DFT results

* HgNiO2 (R-3m), temperature: 300, grain: 50: Boltzmann equation in PET-OMat, on a structure that the potential relaxed and DFT didn't mean LTC in 50 nm grains at 300 K from Boltzmann transport calculations using a machine-learned force field 8.53 W/m·K
* kingite (Al₃(PO₄)₂F₃·7H₂O): r²SCAN+rVV10 bulk-to-shear modulus ratio 1.75, longitudinal acoustic velocity 6.51 km s⁻¹, transverse wave speed cT 3.70 km s⁻¹, Debye sound velocity vD 4.12 km s⁻¹, θ_Debye 601 K, minimal lattice thermal conductivity (k_min) 1.9 W/m·K
* AlGeO₃ (P3̄1m, #162), p-type carriers: HSE06+SOC (PF/τ)_max (300 K, abs(S) ≥ 100 μV/K) 5.1 ×10¹⁰ W/(m K² s)
* a-Si₀.₅₉Sr₀.₃₃Ca₀.₀₈Ox: r²SCAN+rVV10 (remark: a learned potential made the glass) Cahill minimum lattice thermal conductivity at 300 K 0.89 W/m·K, Cahill-Pohl minimum thermal conductivity at high temperature 0.99 W/m·K, longitudinal speed of sound 5.01 km s⁻¹, transverse acoustic velocity 2.78 km s⁻¹
* VMo4Al (C2/m): r2SCAN cell volume per atom 15 Å^3/atom
* LaZn₅ (P6/mmm, #191): r2SCAN N(EF) 0.34 per eV per atom
* Au₃RuZn₆ (P2₁/m, #11): r2SCAN Vzz at the Ru nucleus -1.76 ×10²¹ V/m², η of the EFG at Ru 0.37, magnitude of CQ(Ru) 19.6 MHz, highest Ru NQR frequency 5.73 MHz
* BiLuO₄ (I4₁/a, #88): r2SCAN (remark: has imaginary modes; without LO-TO splitting) ω_max(Γ) 644 cm-1